DFT results

With r²SCAN, we obtain for Cu$_{2}$PdGe [Pmmn] a unit cell volume of 105.7 Å³ and a number of atoms in the cell of 8. With PBE, we obtain for cubic perovskite PbTiO$_{3}$ a cell volume of 62.40 Å³ and a number of atoms in the cell of 5. Calculations on TaMo$_{2}$ [P$\bar{3}$m1] with r²SCAN yield a conventional cell volume (Z = 1) of 48.91 Å³. With r²SCAN, we obtain for Rb2AgVSe4 [Fddd] a unit cell volume of 2014 Å³, a number of atoms in the cell of 64 and a volume per atom of 31.47 Å³. With r²SCAN, we obtain for YCd$_{2}$AsO$_{6}$ [R3] a unit cell volume (hexagonal axes, Z = 3) of 362.9 Å³. Calculations on TaVCo$_{6}$ [P$\bar{6}$m2] with MACE-MPA-0 (machine-learned potential) yield a volume of the conventional unit cell of 93.59 Å³ and a number of atoms in the cell of 8. Calculations on Ba$_{2}$RaAl$_{3}$Si$_{3}$H$_{3}$ [R3] with PET-MAD-S 1.6 (machine-learned potential) yield a unit cell volume (hexagonal axes, Z = 3) of 786.9 Å³. With HSE06, we obtain for Lu$_{2}$Si$_{2}$O$_{7}$ [C2/m] a unit-cell volume (Z = 2) of 277.6 Å³ and a volume per atom of 12.62 Å³.